Computed values

Formula; Space group; Method; Result
ZnNiMn; Imm2, no. 44; DFT-r2SCAN; "cell volume V 76.02 Å³; number of atoms in the cell 6"
AlZr2; Amm2, no. 38; PET-OMat-S (machine-learned potential); "cell volume V 253.5 Å³; number of formula units Z 4; volume per atom 21.12 Å³"
Ag2Au8Sb; P4/mmm; DFT-r2SCAN; "cell volume V 207.7 Å³; number of atoms in the cell 11"
YFe2BC; Cmcm; DFT-r2SCAN; cell volume V (Z = 4) 238.4 Å³